First-principles data

Cs2PdS2 (space group Cmc21) by HSE => volume of the unit cell (20 atoms) 605.5 Å³
Rb3BiSe3 (space group P213) by r2SCANh => unit cell volume (28 atoms) 1068 Å³
Y2AlGaO6 (space group P21/c) by HSE => cell volume V 210.8 Å³, number of formula units Z 2, volume per atom 10.54 Å³
Sn2HfO4 (space group P42/mbc) by HSE => unit cell volume (28 atoms) 485.1 Å³
BiO2 (space group P42/mnm) by GGA-PBEsol => volume of the conventional unit cell (6 atoms) 91.74 Å³
Ba2AgN (space group R3m) by PET-OMat-S (machine-learned potential) => volume of the conventional unit cell (hexagonal axes) 363.0 Å³, number of atoms in the cell 12
KTaN2 (space group I-42d) by r2SCAN+rVV10 => unit-cell volume 288.8 Å³, number of formula units Z 4, volume per atom 18.05 Å³
Cd7TlP16 (space group P1) by r2SCANh => volume of the conventional unit cell 1132 Å³, number of atoms in the cell 48